Simulation summary

compound	space group	theory	result	experimental value
LaNiP	P-6m2	r2SCAN	bulk modulus K 112 GPa	-
CsInSe2	C2/c	r2SCANh	calculated E_g 3.1 eV	CsInSe2 (phase not stated): band gap 2.81 eV